## Hg$_2$SeTe [P3m1]
MACE-MPA-0 (machine-learned potential) results
cell volume V: 136.3 Å³
number of formula units Z: 1

## ScAl$_3$N$_4$ [P$\bar{4}$3m]
DFT (LDA) results
cell volume V (8 atoms): 88.37 Å³

## Na$_2$CdSn [P6$_3$/mmc]
optB86b-vdW results
cell volume V: 217.2 Å³
number of atoms in the cell: 8

## Ag$_2$TiF$_6$ [P$\bar{3}$1m]
DFT-r2SCAN results
cell volume V: 129.9 Å³
number of atoms in the cell: 9
volume per atom: 14.43 Å³

## Ba$_4$Ca$_3$MgGe$_4$ [Pm]
DFT-PBEsol results
cell volume V (Z = 1): 370.9 Å³
volume per atom: 30.91 Å³

## YAgSn [P$\bar{6}$2m]
DFT-r2SCAN results
cell volume V: 212.3 Å³
number of atoms in the cell: 9

## BaCaSnAs$_2$ [Cmc2$_1$]
DFT-HSE06 results
cell volume V (20 atoms): 608.3 Å³

## YNbO4 [P-4m2]
SCAN results
cell volume V: 69.32 Å³
number of formula units Z: 1

## Co$_2$GeSi [Pmn2$_1$]
PET-OMat-S (machine-learned potential) results
cell volume V: 100.0 Å³
number of atoms in the cell: 8

## Ra2S [P-3m1]
r²SCAN+D4 results
cell volume V (3 atoms): 148.0 Å³

## LiPtAuGa [F-43m]
DFT-PBEsol results
cell volume V: 240.7 Å³
number of atoms in the cell: 16

## Ba$_2$SiTeSe$_3$ [P2$_1$/m]
DFT-PBEsol results
cell volume V: 430.8 Å³
number of formula units Z: 2
volume per atom: 30.77 Å³